Q: What does r2SCAN give for cubic Sr₃V₄O₁₂ [Im-3m]?
A: The incompressibility is 206 GPa.

Q: What does r2SCAN give for monoclinic Ra₂AlAmO₅ [P2₁]?
A: The local magnetic moment on Am is 5.27 μ_B.